Q: What does HSE give for a hafnium–silicon defect pair (HfZr–SiZr) in monoclinic ZrO2 (P2_1/c, No. 14)?
A: The (+1/0) defect level above the top of the valence band is 0.72 eV, the (+1/0) defect level below the bottom of the conduction band is 4.49 eV, the (0/-1) defect level above the top of the valence band is 4.71 eV and the (0/-1) defect level below the bottom of the conduction band is 0.50 eV.

Q: What does r2SCAN+rVV10 with HSE06 band edges give for a cadmium self-interstitial (Cd_i) in HgCdTe2 (P-4m2, No. 115) (remark: further charges may be stable)?
A: The (+2/+1) defect level above the top of the valence band is 0.71 eV, the (+2/+1) defect level below the bottom of the conduction band is 0.01 eV, the (+1/0) defect level above the top of the valence band is 0.72 eV and the (+1/0) defect level below the bottom of the conduction band is 0.00 eV.